{"formula": "Zn3BeN2O", "sg": "P4/mmm", "xc": "MACE-MPA-0 (machine-learned potential)", "volume of the conventional unit cell [Å³]": 73.13, "number of atoms in the cell": 7}
{"formula": "α-Cu3V2O8", "sg": "P-1", "xc": "r2SCAN+U", "volume of the conventional unit cell (13 atoms) [Å³]": 155.1}
{"formula": "Hf1 In2 O7 Si1", "sg": "Cm", "xc": "SevenNet-l3i5+D3(BJ) (machine-learned potential)", "volume of the conventional unit cell (Z = 2) [Å³]": 301.3}
{"formula": "Mg3 Te4 Zn1", "sg": "I-42m", "xc": "HSE", "volume of the conventional unit cell [Å³]": 521.9, "number of formula units Z": 2}
{"formula": "rock-salt BaTe", "sg": "Fm-3m", "xc": "GGA-PBEsol", "volume of the conventional unit cell [Å³]": 335.5, "number of formula units Z": 4, "volume per atom [Å³]": 41.94}
{"formula": "Be2 Hg2 Se1 Te3", "sg": "P3m1", "xc": "r²SCAN", "volume of the conventional unit cell (8 atoms) [Å³]": 219.3}
{"formula": "Li2TeCl6", "sg": "P-31m", "xc": "rVV10", "volume of the conventional unit cell (9 atoms) [Å³]": 208.6, "volume per atom [Å³]": 23.18}
{"formula": "Co1 Mn1", "sg": "Pm-3m", "xc": "MEAM (force field)", "volume of the conventional unit cell (2 atoms) [Å³]": 22.77, "volume per atom [Å³]": 11.38}
{"formula": "2H-germanium", "xc": "rSCAN", "volume of the conventional unit cell [Å³]": 91.90, "number of atoms in the cell": 4}
{"formula": "Pt3 Ru5", "sg": "P-6m2", "xc": "GGA-PBEsol", "volume of the conventional unit cell (Z = 1) [Å³]": 111.8, "volume per atom [Å³]": 13.97}
{"formula": "Al1 La1 Si1", "sg": "I4_1md", "xc": "r²SCAN", "volume of the conventional unit cell [Å³]": 275.9, "number of formula units Z": 4}
{"formula": "As1 Bi3 Pd4 Sr2", "sg": "P-4m2", "xc": "r²SCAN", "volume of the conventional unit cell [Å³]": 242.6, "number of formula units Z": 1}